DFT results

r2SCAN + spin-orbit coupling gives the nickel manganese selenide NiMnSe<sub>4</sub> in P2/m a magnetic anisotropy constant K of 0.11 MJ/m³.